Calculated properties

compound  space group  method  result  experiment
alpha-quartz SiO₂  P3₂21  r2SCAN meta-GGA  frequency of the lowest Γ-point optical mode (negative values denote imaginary frequencies) 131.9 cm⁻¹; average linear thermal expansion coefficient at room temperature 10.93 10⁻⁶/K; linear thermal expansivity normal to the c-axis at room temperature 12.43 10⁻⁶/K; c-axis coefficient of thermal expansion (CTE) at room temperature 7.919 10⁻⁶/K; average Grüneisen parameter at room temperature 0.640; isobaric heat capacity at room temperature 44.37 J/(mol K)  linear thermal expansion coefficient 14.6 10⁻⁶/K (low quartz, polycrystal, 273 to 683 K), linear thermal expansion coefficient 14 10⁻⁶/K (quartz, in the basal plane, typical value), linear thermal expansion coefficient 14 10⁻⁶/K (low quartz, along c, 273 to 833 K), Grüneisen parameter 0.7 (α, high-temperature limit, thermal expansion data), heat capacity 44.7 J/(mol K) (α-quartz, 293 K)
CdAs₂  Pna2₁  DFT (PBEsol)  frequency of the lowest Γ-point optical mode (negative values denote imaginary frequencies) 37.89 cm⁻¹; average linear thermal expansion coefficient at room temperature 6.423 10⁻⁶/K; average Grüneisen parameter at room temperature 0.669; isobaric heat capacity at room temperature 71.34 J/(mol K); entropy S at T = 298.15 K 116.85 J/(mol K)  -